Computed values

| Formula | Symmetry | Theory | Pressure coefficient of the band gap dE_g/dP [meV/GPa] | Computed dE_g/d ln V [eV] | Computed dE_g^dir/d ln V [eV] | B [GPa] |
|---|---|---|---|---|---|---|
| yttrium copper cobalt oxide YCu₃Co₄O₁₂ | Im-3 | r2SCAN+U | 6.8 | -1.69 | -1.67 | 249 |
| Sr3LaSb3 | Cc | r2SCAN+rVV10 | -27.6 | 1.13 | 1.50 | 40.9 |